Calculated properties

* amorphous SiO2/HfO2 with an oxide layer of 75% Ga and 25% Y: r2SCAN (remark: a learned potential made the glass) added thickness 2.21 Å, energy per cation from its crystalline oxide 0.161 eV